Q: What does r2SCAN+rVV10 give for SrZr$_4$Se$_8$ (space group R$\bar{3}$m)?
A: The unscreened plasma energy of free electrons is 2.81 eV, the least unscreened plasma energy over polarisations is 0.94 eV, the lowest plasmon is 1.18 eV, the width of clear window above plasmon is 0.46 eV, the sunlight absorbed by an opaque piece is 68 % and the daylight through a 10 nm film is 47 %.

Task: estimate the mBEEF result for FePb$_2$C$_6$P$_6$ (space group P$\bar{3}$) (remark: doubtful).
Answer: hole mass (harmonic mean over directions) 0.913 m_e

Q: What does HSE06 give for tetragonal SrWO$_4$?
A: The calculated widest gap near the Fermi level is 6.072 eV and the calculated gap between filled and empty levels is 6.072 eV.

Q: What does r2SCAN give for BaIn$_2$HfF$_8$ (space group P2/m)?
A: The hole mass (along b) is 0.90 m_e, the hole mass (at 9° from the normal to the bc plane) is 1.7 m_e and the hole mass (at 9° from c) is 8.0 m_e.

Q: What does r2SCAN give for Ti$_2$V$_2$Al (space group I4/mmm)?
A: The volume is 15.4 Å³ per atom.

Task: estimate the r2SCAN+rVV10 result for La6Sb3TeSe2 (space group C2/m).
Answer: elastic constant (C46) -10.6 GPa

Q: What does r2SCAN+rVV10 give for amorphous silicon-carbon (14 at.% Si and 86 at.% C, 2.275 g/cc) (remark: a learned potential made the glass)?
A: The Young's modulus is 202.622 GPa, the mean coordination is 3.236, the mean bond length is 1.591 Å, the formation energy is 0.536 eV/atom and the pressure is -0.024 GPa.

Task: estimate the r2SCAN result for NdPt$_2$B (space group P6$_2$22).
Answer: electrons per atom (filled shells, Nd 5d) 2.1, band centre from the Fermi level (filled shells, Nd 5d) -3.28 eV, electrons per atom (filled shells, Pt 5d) 8.9, band centre from the Fermi level (filled shells, Pt 5d) -3.86 eV, electrons per atom (filled shells, B 2p) 2.5 and band centre from the Fermi level (filled shells, B 2p) -4.45 eV

Q: What does r2SCAN give for NbRh$_2$Zn (space group I4/mmm)?
A: The elastic constant (C11) is 285 GPa, the elastic constant (C12) is 184 GPa, the elastic constant (C13) is 199 GPa, the elastic constant (C33) is 307 GPa, the elastic constant (C44) is 108 GPa and the elastic constant (C66) is 143 GPa.

Task: estimate the r2SCAN result for Ni$_2$AlO$_4$ (space group P4$_3$32).
Answer: density 5.22 g/cm³, energy above competing phases 56 meV/atom and cohesive energy 5.33 eV/atom

Task: estimate the HSE06 result for V$_4$O$_7$F$_5$ (space group P1).
Answer: sizes of the largest moments within atomic spheres (V) 0.68 μB and sizes of the largest moments within atomic spheres (O) 0.11 μB

Q: What does r2SCAN+rVV10 give for Na3BaSr2Sb3 (space group Amm2) (at 300 K)?
A: The median free path (heat carriers) is 26 nm, the median speed (heat carriers) is 2.0 km/s and the median lifetime (heat carriers) is 13 ps.